Simulation summary

Task: estimate the DFT (r2SCAN) result for Ta3NbO5 (tantalum niobium oxide) [#8].
Answer: mean first-shell distance ⟨R⟩ for the O site 2.209 angstrom